With r2SCAN, we obtain for MnPd12Zn3 in P4/mmm an E_hull of 39 meV/atom, a cohesive energy Ec of 3.88 eV atom⁻¹, a DOS(EF) of 0.98 per eV per atom, a γ_band of 36.8 mJ/(mol K²) and a ρ_calc of 10.87 g/cm³.
Calculations on monoclinic Zr2CrSi2 in C2/m with r2SCAN yield an E_hull of 54 meV/atom, a cohesive energy Ec of 5.57 eV atom⁻¹, a DOS(EF) of 0.41 per eV per atom, a γ_band of 4.90 mJ/(mol K²) and a ρ_calc of 5.66 g/cm³.
With r2SCAN, we obtain for HfRu6P4 in P-6m2 an E_hull of 8 meV/atom, a cohesive energy Ec of 6.00 eV atom⁻¹, a DOS(EF) of 0.37 per eV per atom, a γ_band of 9.5 mJ/(mol K²), a ρ_calc of 10.08 g/cm³ and a ΔEf with SOC of -0.748 eV atom⁻¹.
Calculations on tetragonal Ti2PdSi2 in P4/mbm with r2SCAN yield an E_hull of 33 meV/atom, a cohesive energy Ec of 5.37 eV atom⁻¹, a DOS(EF) of 0.49 per eV per atom, a γ_band of 5.75 mJ/(mol K²) and a ρ_calc of 5.83 g/cm³.
With r2SCAN+rVV10, we obtain for tetragonal BaIn2As in P4mm an E_hull of 105 meV/atom, a cohesive energy Ec of 3.33 eV atom⁻¹, a DOS(EF) of 0.22 per eV per atom, a γ_band of 2.04 mJ/(mol K²) and a ρ_calc of 6.10 g/cm³.
With r2SCAN, we obtain for monoclinic InTiS2 in C2/m an E_hull of 43 meV/atom, a cohesive energy Ec of 4.41 eV atom⁻¹, a DOS(EF) of 0.51 per eV per atom, a γ_band of 4.84 mJ/(mol K²) and a ρ_calc of 4.54 g/cm³.
With r2SCAN, we obtain for triclinic Fe4Ni7Rh in P-1 an E_hull of 65 meV/atom, a cohesive energy Ec of 4.81 eV atom⁻¹, a DOS(EF) of 0.66 per eV per atom, a γ_band of 18.8 mJ/(mol K²) and a ρ_calc of 8.99 g/cm³.
With r2SCAN, we obtain for tetragonal NiPdAl in P4/nmm an E_hull of 92 meV/atom, a cohesive energy Ec of 4.69 eV atom⁻¹, a DOS(EF) of 0.46 per eV per atom, a γ_band of 3.24 mJ/(mol K²) and a ρ_calc of 8.07 g/cm³.
With r2SCAN, we obtain for Yb2Ni3B6 in Cmmm an E_hull of 15 meV/atom, a cohesive energy Ec of 5.54 eV atom⁻¹, a DOS(EF) of 0.89 per eV per atom, a γ_band of 23.0 mJ/(mol K²), a ρ_calc of 8.66 g/cm³ and a ΔEf with SOC of -0.547 eV atom⁻¹.
With r2SCAN, we obtain for orthorhombic Hf2PdPt3 in Pmc21 an E_hull of 51 meV/atom, a cohesive energy Ec of 6.72 eV atom⁻¹, a DOS(EF) of 0.30 per eV per atom, a γ_band of 4.20 mJ/(mol K²), a ρ_calc of 17.27 g/cm³ and a ΔEf with SOC of -1.060 eV atom⁻¹.
Calculations on Ca2GaBiP in P21/m with r2SCAN+rVV10 yield an E_hull of 110 meV/atom, a cohesive energy Ec of 3.57 eV atom⁻¹, a DOS(EF) of 0.39 per eV per atom, a γ_band of 4.60 mJ/(mol K²), a ρ_calc of 4.72 g/cm³ and a ΔEf with SOC of -0.849 eV atom⁻¹.
With r2SCAN, we obtain for Mg2Zn17 in R-3m an E_hull of 39 meV/atom, a cohesive energy Ec of 1.51 eV atom⁻¹, a DOS(EF) of 0.26 per eV per atom, a γ_band of 11.6 mJ/(mol K²) and a ρ_calc of 6.66 g/cm³.